Calculated properties

rev-vdW-DF2 run on Br1 In3 Te4 (space group C2) finished: magnetic moment = 0.00 μB per formula unit
r2SCAN run on Hf2 In4 Ti1 (space group P4/mbm) finished: magnetic moment = 0.00 μB per formula unit
revPBE+D3 run on CdCl2-type CoCl₂ (remark: D3 may have made this false; in its own antiferromagnetic order) finished: magnetic moment = 0.00 μB per formula unit
rVV10 run on Ge1 Mo1 Te3 (space group R3̄) (remark: another spin order may be lower) finished: magnetic moment = 2.51 μB per formula unit